Computed values

At the r2SCAN+rVV10 shifted to the HSE06 gap level, C10H6Cl3NO2S (P-1) shows a computed onset above band gap of 0.04 eV, an onset of direct absorption at 10 per μm of 2.20 eV, a direct absorption at 589 nm of 0.00 per μm and an efficiency of an ideal solar cell 0.5 μm thick by direct absorption of 15.1 %. According to r2SCAN+rVV10 shifted to the HSE06 gap, KAgBiCl6 (C2) has a computed onset above band gap of 0.04 eV, an onset of direct absorption at 10 per μm of 2.78 eV, a direct absorption at 589 nm of 0.23 per μm and an efficiency of an ideal solar cell 0.5 μm thick by direct absorption of 22.0 %.